First-principles data

Crystal; Functional; Remark; Result
orthorhombic MoO3 (100)/monoclinic AlNbO4 (001) stack; r2SCAN+rVV10; -; "interfacial work of separation 0.332 J/m2; shortest film–substrate distance 2.21 Å; interfacial dipole -0.389 eV"
ReO3-type ScF3 (110)/cubic BaSnO3 (110) stack, lattice match 2; r2SCAN+rVV10; -; "interfacial work of separation 2.26 J/m2; shortest film–substrate distance 1.93 Å; interfacial dipole 2.22 eV"
CoAl(110) on BN(110) (zinc blende structure); r2SCAN+rVV10; this method failed its lab check; "interfacial work of separation 2.15 J/m2; work of adhesion (limited to the metal's work of cohesion) 2.15 J/m2; angle of contact 101 deg"
TiSi2 (010) (Cmcm)/cubic PrN (100) stack; r2SCAN+rVV10; this method failed a lab check: work of separation; interfacial work of separation 3.27 J/m2
monoclinic CaGa4O7 (100)/tetragonal ZnF2 (101) stack; r2SCAN+rVV10; -; "interfacial work of separation 1.57 J/m2; shortest film–substrate distance 1.90 Å; interfacial dipole 0.39 eV"
body-centered cubic Ra (110)/body-centered cubic W (110) stack; r2SCAN+rVV10; -; "interfacial work of separation 1.78 J/m2; shortest film–substrate distance 3.10 Å; ΔΦ (film relative to the substrate) -2.64 eV"
hexagonal Mg (10-10)/orthorhombic ZrPtGe (001) stack, lattice match 2; r2SCAN+rVV10; -; "interfacial work of separation 2.79 J/m2; shortest film–substrate distance 2.51 Å; ΔΦ (film relative to the substrate) -1.09 eV"
Cd(0001) on TaN(10−10) (tungsten carbide structure); r2SCAN+rVV10; -; "interfacial work of separation 0.950 J/m2; work of adhesion (limited to the metal's work of cohesion) 0.919 J/m2; angle of contact 0 deg; interfacial separation 2.63 Å"
hexagonal MoS2 (0001)/chalcopyrite CuBS2 (110) stack; r2SCAN+rVV10; -; "interfacial work of separation 0.272 J/m2; shortest film–substrate distance 3.24 Å; interfacial dipole 0.139 eV"
tetragonal ZnP2 (001)/cubic ZnSe (100) stack; r2SCAN+rVV10; -; "interfacial work of separation 0.47 J/m2; shortest film–substrate distance 2.32 Å; interfacial dipole -0.33 eV"
tetragonal Pd4Se (110)/tetragonal Si3Ge (112) [diamond structure (110)] stack; r2SCAN+rVV10; this method failed a lab check: work of separation; interfacial work of separation 3.61 J/m2
Ni(001) on ZnAl2O4(001) (spinel structure); r2SCAN+rVV10; this method failed a lab check: a work of adhesion's change between two substrates; "interfacial work of separation 1.33 J/m2; work of adhesion (limited to the metal's work of cohesion) 1.33 J/m2; angle of contact 123 deg"
tetragonal TiAl3 (101)/InSe (0001) (P-6m2) stack; r2SCAN+rVV10; this method failed a lab check: work of separation; interfacial work of separation 1.19 J/m2
tetragonal YSi2 (001)/orthorhombic Sr3Sn2O7 (100) stack; r2SCAN+rVV10; this method failed a lab check: work of separation; interfacial work of separation 0.791 J/m2
Pm-3n Nb3Ge(110) on P63/mcm Y5Ge3(10-10); r2SCAN+rVV10; -; "interfacial work of separation 3.03 J/m2; shortest film–substrate distance 2.50 Å; ΔΦ (film relative to the substrate) -0.587 eV"
orthorhombic FeSe2 (101)/cubic AlAs (110) stack; r2SCAN+rVV10; -; "interfacial work of separation 0.80 J/m2; shortest film–substrate distance 2.44 Å; interfacial dipole -0.02 eV"